Q: What does PET-OMAD-S (machine-learned potential) give for pyrite-type GeN2 (Pa-3)?
A: The unit cell volume is 102.7 Å³ and the number of atoms in the cell is 12.

Task: estimate the PET-OMATPES (a learned potential that was trained on r²SCAN), at its own relaxed structure and not DFT's result for AuSe (C2/m).
Answer: unit cell volume (Z = 4) 198.6 Å³ and volume per atom 24.82 Å³

Task: estimate the r2SCAN meta-GGA result for NiWS4 (P2/c).
Answer: unit-cell volume (12 atoms) 199.2 Å³

Q: What does PET-OMat-S (machine-learned potential) give for silver aluminum selenide (Fdd2)?
A: The unit cell volume is 808.9 Å³, the number of atoms in the cell is 32 and the volume per atom is 25.28 Å³.